Simulation summary

Calculations on a (111)-oriented surface of cubic Sc3WRu4 (No. 229) with r2SCAN yield a surface energy of 2.5 J/m².
Calculations on the (103) surface of Mg2InPN4 (I-42m) with r2SCAN+rVV10 yield a surface energy of 2.4 J/m².
Calculations on a (11-22)-oriented surface of trigonal LuSnSbO6 (No. 149) with r2SCAN yield a surface energy of 1.4 J/m².
Calculations on a (10-12)-oriented surface of hexagonal Y2NiAs2 (No. 194) (no spin) with r2SCAN yield a surface energy of 1.3 J/m².
With r2SCAN, we obtain for the (010) surface of Hf2Ni3Si4 (Cmce) (ending in Ni over Si) a surface energy of 2.1 J/m².
With r2SCAN, we obtain for a (011)-oriented surface of monoclinic CuAu2F8 (No. 14) (terminated by F over F, Au and F) a surface energy of 0.2 J/m².
Calculations on the (100) surface of Mg2Zn3S5 (I-4m2) (5.8 Å film) with PBEsol yield a surface energy of 0.6 J/m².
With r2SCAN, we obtain for a (11-20)-oriented surface of rhombohedral Li4Mo3CrSi4B4P16 (No. 160) (no spin) a surface energy of 1.4 J/m².
With r2SCAN, we obtain for a (10-14)-oriented surface of rhombohedral CaY7Ag2GeSi6As3 (No. 160) a surface energy of 1.1 J/m².
With PBEsol, we obtain for the (100) surface of TlNiO3 (Pnma) (5.3 Å film) a surface energy of 0.9 J/m².
Calculations on a (001)-oriented surface of orthorhombic YCoNi (No. 74) with r2SCAN yield a surface energy of 1.6 J/m².
Calculations on a (11-1)-oriented surface of wolframite-type GaTaO4 (No. 13) with r2SCAN yield a surface energy of 1.0 J/m².
Calculations on a (001)-oriented surface of tetragonal Y2O2Te (No. 139) with r2SCAN yield a surface energy of 0.7 J/m².
Calculations on the (10-13) surface of LiHf2Ta3P6 (P63/mcm) with r2SCAN yield a surface energy of 1.4 J/m².
Calculations on a (100)-oriented surface of cubic TaW (No. 227) (terminated by half a plane of TaW over TaW) with r2SCAN yield a surface energy of 3.7 J/m².
With WC, we obtain for a (110)-oriented surface of monoclinic FeAuSb4 (No. 10) (9.4 Å film) (remark: doubtful: it includes the strain energy of another functional's geometry) a surface energy of 0.7 J/m².
With r2SCAN, we obtain for a (10-10)-oriented surface of trigonal Sc3N2 (No. 164) (terminated by half a plane of Sc over ScN) a surface energy of 2.2 J/m².
With EAM (force field), we obtain for a (001)-oriented surface of tetragonal Zr4Al (No. 87) (8.5 Å film) a surface energy of 1.3 J/m².
Calculations on the (10-11) surface of HoMo6Se8 (R-3) (ending in half a plane of Ho over Se) with r2SCAN yield a surface energy of 0.4 J/m².
Calculations on a (041)-oriented surface of orthorhombic Rh5Si3 (No. 55) with PBEsol yield a surface energy of 2.1 J/m².
With r2SCAN, we obtain for a (100)-oriented surface of tetragonal TiTaC2 (No. 141) a surface energy of 1.7 J/m².
Calculations on a (001)-oriented surface of monoclinic LaAu2In3 (No. 12) with r2SCAN (remark: perhaps lowered by a distortion) yield a surface energy of 0.9 J/m².
With r2SCAN+rVV10, we obtain for a (100)-oriented surface of γ-CuI (remark: may be polar) a surface energy of 1.1 J/m².
With r2SCAN, we obtain for the (10-10) surface of TiWPd6 (P63/mmc) a surface energy of 1.8 J/m².